First-principles data

r2SCAN+rVV10 run on BaRhIrSb2 (I-4m2) finished: energy above hull = 58 meV/atom, cohesive energy = 4.91 eV/atom, states at Fermi level = 0.52 per eV per atom, unenhanced Sommerfeld coefficient = 6.10 mJ/(mol K²), density = 9.16 g/cm³, formation energy with spin-orbit coupling = -0.652 eV/atom
r²SCAN run on TcAuAl2 (P4/mmm, tetragonal) finished: energy above hull = 0.0 meV/atom, cohesive energy = 4.71 eV/atom, states at Fermi level = 0.21 per eV per atom, unenhanced Sommerfeld coefficient = 1.96 mJ/(mol K²), density = 9.99 g/cm³, formation energy with spin-orbit coupling = -0.514 eV/atom